V4Mn3Ga (Pmmm) was studied in r2SCAN, where its cell volume (Z = 1) equals 109.7 Å³.